Calculated properties

Zn4SSe2Te [P-4m2, #115]
functional: r2SCAN+D4
cell volume V: 184.0 Å³
number of formula units Z: 1

MnRuSn4 [I422, #97]
functional: SevenNet-0 (machine-learned potential)
unit cell volume: 245.1 Å³
number of formula units Z: 2

Ti2WRh3 [P4/mmm, #123]
functional: DFT-r2SCAN
unit-cell volume (6 atoms): 87.80 Å³

Ba2Y2Li3Ag [I4mm, #107]
functional: DFT-PBEsol
volume of the unit cell: 472.5 Å³
number of atoms in the cell: 16

Ba2ZrSnO6 [Fm-3m]
functional: DFT-PBEsol
unit cell volume: 572.0 Å³
number of atoms in the cell: 40

PtMnTe4 [P2/m, #10]
functional: rVV10
remark: not the ground state
volume of the unit cell (6 atoms): 160.8 Å³

CsMnF4 [P4/mbm]
functional: DFT-r2SCAN
unit cell volume: 203.0 Å³
number of formula units Z: 2

Cu2SnSeS2 [Cmc21, #36]
functional: HSE06+D3
unit-cell volume: 489.6 Å³
number of formula units Z: 4

SnSiGe2 [P-4m2]
functional: DFT-r2SCAN
cell volume V: 99.31 Å³
number of atoms in the cell: 4
volume per atom: 24.83 Å³

Ga3NAsSb [Imm2]
functional: DFT-r2SCAN
unit-cell volume (12 atoms): 241.2 Å³
volume per atom: 20.10 Å³

cubic K2SnCl6 [Fm-3m]
functional: PET-OMat-S (machine-learned potential)
volume of the unit cell: 1079 Å³
number of atoms in the cell: 36

SrPtH4 [Immm, #71]
functional: DFT-PBEsol
conventional cell volume (Z = 2): 141.6 Å³
volume per atom: 11.80 Å³

SrBrF5 [P-1, #2]
functional: PBE0
conventional cell volume: 263.3 Å³
number of atoms in the cell: 14

BaPd2As2 [P4/mmm]
functional: PET-OMat-S (machine-learned potential)
remark: doubtful: it relaxed to a cell whose proportions differ from the given one's by over 8%
volume of the conventional unit cell: 113.9 Å³
number of atoms in the cell: 5
volume per atom: 22.78 Å³

geikielite (MgTiO3)
functional: DFT (LDA)
cell volume V (hexagonal axes, 30 atoms): 297.2 Å³

B1 NaF
functional: DFT (LDA)
unit-cell volume: 91.27 Å³
number of formula units Z: 4
volume per atom: 11.41 Å³

HfTiF6 [Fm-3m, #225]
functional: DFT-r2SCAN
cell volume V: 553.0 Å³
number of atoms in the cell: 32

HfZrN2 [P-6m2, #187]
functional: DFT-PBE
unit cell volume: 47.63 Å³
number of formula units Z: 1

Hf2Zr2PtAu3 [I4mm, #107]
functional: r2SCAN+SOC
volume of the unit cell: 308.1 Å³
number of formula units Z: 2
volume per atom: 19.26 Å³

In2GaP3 [P3m1]
functional: GFN1-xTB (tight binding)
unit-cell volume (6 atoms): 149.2 Å³
volume per atom: 24.87 Å³

GaSbSiSe2 [P63mc, #186]
functional: r2SCAN+rVV10
unit cell volume (30 atoms): 825.9 Å³

TiCu3 [Pmmn]
functional: PET-OMAD-S (machine-learned potential)
unit cell volume (Z = 2): 99.34 Å³

Fe2Pd3Pt3 [Fmmm, #69]
functional: DFT (LDA)
remark: not the ground state
cell volume V: 441.2 Å³
number of atoms in the cell: 32
volume per atom: 13.79 Å³

Zn2Si2Bi3Sb [C2, #5]
functional: DFT-HSE06
unit cell volume (16 atoms): 477.7 Å³